{"formula": "orthorhombic IrScSi", "sg": "#62", "xc": "r²SCAN", "Sc-site Vzz [×10²¹ V/m²]": -1.87, "asymmetry parameter of the electric field gradient at Sc": 0.05, "magnitude of the Sc quadrupole coupling constant [MHz]": 9.95, "highest-frequency Sc NQR line [MHz]": 2.13, "Si-site Vzz [×10²¹ V/m²]": 2.31, "asymmetry parameter of the electric field gradient at Si": 0.11}
{"formula": "orthorhombic LaSb₃O₉", "sg": "#63", "case": "N dopant on an O site, site 8f at 0 0.16 0.62", "xc": "r2SCAN with HSE06 band edges", "ZPL energy for hole capture by the -1 charge state [eV]": 2.41, "relaxation energy for hole capture in charge state -1 [eV]": 1.06, "avg. phonon energy (h⁺ capture at q = -1) [meV]": 54, "Huang–Rhys factor S (lower bound, hole capture, q = -1)": 19.6, "classical hole capture barrier (q = -1) [eV]": 0.43, "emission peak energy for radiative hole capture in charge state -1 [eV]": 1.35}
{"formula": "tetragonal TaRu₂Ge", "sg": "#139", "xc": "r²SCAN", "average Ru Bader charge [e]": -0.72, "average Ta Bader charge [e]": 1.42, "average Ge Bader charge [e]": 0.03}
{"formula": "Nb2GaC MAX phase", "sg": "P63/mmc", "xc": "r²SCAN", "electronic DOS in a window of about ±0.4 eV centered on the Fermi energy [states/eV per atom]": 0.377}